According to DFT (r2SCAN), the P–vacancy complex (P_Se–V_Se) in 2H-WSe2 has a ΔE relative to the closest pair (lowest found, q = -1, d = 4.68 Å) of -0.07 eV and a ΔE relative to the closest pair (lowest found, q = -1, d = 4.93 Å) of 0.03 eV.

According to hybrid DFT (HSE06), MgCd2HgTe4 (Pm) has a frequency of the lowest Γ-point optical mode (negative values denote imaginary frequencies) of 24.35 1/cm.